Calculated properties

formula; symmetry; method; remark; result
amorphous LaLuOxNy (La:Lu = 77:23, O:N = 86:14); -; r2SCAN+rVV10; a learned potential made the glass; density 6.73 g/cm³
SnCa2SrO; P4/mmm; MACE-MPA-0 (machine-learned potential); -; lowest optical phonon at the zone centre (negative if imaginary) 87.46 cm⁻¹